First-principles data

formula & space group & theory & result \\
\hline
CrMnSb2 & P-3m1 & r2SCAN & enthalpy of formation -0.19 eV/atom \\
orthorhombic Ce$_5$C$_2$Br$_9$ & Pnma & HSE06 & calculated direct band gap 2.64 eV \\